Simulation summary

Bi2AuRh in P-3m1 by r2SCAN meta-GGA -> ε_2^inter(3 eV) 13, ε_2^inter(5 eV) 6.4
ZnSr2Ge2 in C2/m by r2SCAN meta-GGA -> ε_2^inter(3 eV) 18, ε_2^inter(5 eV) 5.3